{"compound": "thallium tin bromide TlSn2Br5", "space_group": "I4/mcm", "system": "(001) slab, terminated by half a plane of Sn2Br, with 2 Br beneath, from the bulk band edges", "method": "r2SCAN+rVV10", "CBM depth below vacuum [eV]": 3.38}
{"compound": "iron cobalt germanide Fe3Co4Ge", "space_group": "P4/mmm", "method": "DFT (r2SCAN)", "C11 [GPa]": 372, "C12 [GPa]": 84.0, "C13 [GPa]": 149, "C33 [GPa]": 295, "C44 [GPa]": 144, "C66 [GPa]": 75.1}
{"compound": "Ti2InN(0001)/barium tritelluride (100) stack", "method": "r2SCAN+rVV10", "remark": "this method failed a lab check: work of separation", "separation work [J m-2]": 2.99}
{"compound": "BiCoO(AsO4)", "space_group": "P-1", "system": "at 600 kelvin", "method": "r2SCAN+U", "upper cut-off frequency enclosing 50% of the integrated spectral thermal conductivity κ(ω) [cm⁻¹]": 39, "upper cut-off frequency enclosing 90% of the integrated spectral thermal conductivity κ(ω) [cm⁻¹]": 170}
{"compound": "hafnium sulfide HfS", "space_group": "P4/nmm", "method": "DFT (r2SCAN)", "calculated E_gap [eV]": 0.00}
{"compound": "apatite-type Sr5H(PO4)3", "method": "DFT (r2SCAN)", "m* of holes parallel to the (001) plane [m_0]": 13, "m*h,∥c [m_0]": 1.7}
{"compound": "intermetallic LiMgPd4Sn2", "space_group": "R-3m", "system": "119Sn Mössbauer spectrum", "method": "DFT (r2SCAN)", "Sn Mössbauer shift δ (w.r.t. CaSnO3 or SnO2) [mm/s]": 1.44, "Mössbauer quadrupole splitting of tin [mm/s]": -0.06, "EFG Vzz (Sn) [×10²¹ V/m²]": 0.67, "asymmetry parameter of the electric field gradient at Sn": 0.00}
{"compound": "Ni5HfO4(BO3)2", "space_group": "Pnma", "method": "r2SCAN+U", "shear modulus of elasticity [GPa]": 80.7, "E [GPa]": 211, "Poisson's ratio": 0.30, "ρ [g/cm^3]": 6.17, "bulk modulus B [GPa]": 177, "Ranganathan–Ostoja-Starzewski anisotropy index": 0.56}
{"compound": "thallium magnesium neptunium sulfide Tl2MgNpS4", "space_group": "P2/m", "method": "r2SCAN+rVV10", "spacing between the uppermost valence band and the next one of like spin [eV]": 0.14}
{"compound": "C6H4CaN2O5", "space_group": "P21/c", "method": "r2SCAN+rVV10", "energy separation between the two highest valence bands [eV]": 0.00}
{"compound": "In5PAs4", "space_group": "I-4m2", "method": "DFT (r2SCAN)", "remark": "doubtful: the gap is so narrow that the bands may be inverted", "effective mass of electrons [m_0]": 0.02}
{"compound": "intermetallic Pt6NiZn2", "space_group": "Fmmm", "method": "DFT (r2SCAN)", "E_f [eV atom⁻¹]": -0.31}
{"compound": "Mg3Ga9Al2", "space_group": "Immm", "method": "DFT (r2SCAN)", "width of the hyperbolic region [eV]": 0.00, "mean imaginary dielectric constant ε₂ due to interband transitions at wavelengths of 800 to 2500 nm": 76}
{"compound": "intermetallic Ca2Ir2In3", "space_group": "C2/m", "method": "DFT (r2SCAN)", "EFG Vzz (Ca) [×10²¹ V/m²]": -3.60, "asymmetry parameter of the electric field gradient at Ca": 0.29, "Ca quadrupolar coupling constant CQ (absolute value) [MHz]": 3.55, "position of the highest-frequency peak in the calcium NQR spectrum [MHz]": 0.754}
{"compound": "silver gold chromium selenide AgAuCr2Se4", "space_group": "P-6m2", "method": "DFT (r2SCAN)", "TN [K]": 118, "mean-field estimate of the ordering temperature [K]": 208, "Curie-Weiss temperature θCW [K]": 169, "magnon bandwidth W [meV]": 55, "maximum magnon velocity [km s⁻¹]": 3.4, "magnon velocity (minimum) [km s⁻¹]": 2.7}
{"compound": "lead neptunium chloride Pb2NpCl8", "space_group": "C2/m", "method": "r2SCAN+rVV10", "average volume per atom [Å^3/atom]": 29.4}
{"compound": "gallium chromium sulfide Ga2CrS4", "space_group": "P-1", "method": "r2SCAN+rVV10", "magnetic moment [μ_B/atom]": 0.00}
{"compound": "intermetallic Y3Pt2AuZn3", "space_group": "P-62m", "method": "DFT (r2SCAN)", "bulk modulus [GPa]": 106}
{"compound": "Ag3(AsF6)Cl2", "space_group": "C2/m", "method": "DFT (r2SCAN)", "effective hole mass parallel to b [m_0]": 1.2, "effective hole mass along a direction tilted 24° from the normal to the a–b plane [m_0]": 1.4, "hole effective mass mh* at 5° to the [10−1] axis [m_0]": 3.1}
{"compound": "PdCo7Si2Ge2", "space_group": "Pm", "system": "neutral vacancy on the Co sublattice (site 2 of 7), 24-atom cell, μi = μi(pure element)", "method": "MACE-MPA-0 (machine-learned potential)", "defect formation enthalpy ΔHf [eV]": 0.86}
{"compound": "Ir4PdAl5", "space_group": "P4/mmm", "system": "193Ir Mössbauer spectrum", "method": "DFT (r2SCAN)", "average isomer shift relative to Ir metal [mm/s]": -0.37}
{"compound": "CaCoRuSi2", "space_group": "I-4m2", "method": "DFT (r2SCAN)", "bare conduction-electron plasma energy Ep [eV]": 3.86, "unscreened plasma energy (minimum over polarisation directions) [eV]": 3.59, "lowest plasmon frequency [eV]": 17.71, "total solar absorptance of an opaque surface [%]": 49, "fraction of daylight transmitted by a 10-nm-thick film [%]": 33, "width of the hyperbolic region [eV]": 0.00}
{"compound": "KLaO2", "space_group": "P63/mmc", "method": "optPBE-vdW", "lowest zone-center optical phonon frequency (negative if imaginary) [cm⁻¹]": 36.59}
{"compound": "potassium holmium actinium selenide K3HoAc2Se6", "space_group": "C2/m", "method": "r2SCAN+rVV10 shifted to the HSE06 gap", "remark": "4f levels left out", "direct absorption onset at α = 1 μm⁻¹ [eV]": 3.46, "calculated blueshift of the absorption onset from the bandgap [eV]": 0.35, "direct absorption onset at α = 10 μm⁻¹ [eV]": 3.64, "direct-transition absorption coefficient α(589 nm) [per μm]": 0.00, "ideal PCE at 0.5 μm absorber thickness (direct transitions only) [%]": 1.3}